With r²SCAN, we obtain for T2-Ta5SiB2 a net moment of 0.00 μB/atom.
With r²SCAN+U, we obtain for Cr5(PO4)4 (space group P-1) a net moment of 0.16 μB/atom.
Calculations on V2Ni3 (space group Cmcm) with HSE03 yield a net moment of 0.72 μB/atom.
Calculations on Mn3O5 (space group P-1) with r²SCAN yield a net moment of 0.00 μB/atom.